Computed values

compound & symmetry & theory & result \\
\hline
Sc$_{3}$O$_{3}$(AsO$_{4}$) & No. 160 & hybrid DFT (HSE06) & calculated minimum direct band gap 6.44 eV; calculated energy gap including spin-orbit interaction 6.25 eV \\
CrPaSe$_{4}$ & No. 15 & DFT (r2SCAN) & 300 K effective density of valence-band states N$_{V}$ 1.8e+19 cm⁻³; VB1–VB2 splitting in the spin channel of the VBM 0.04 eV; ΔE to VB top of opposite spin 0.32 eV \\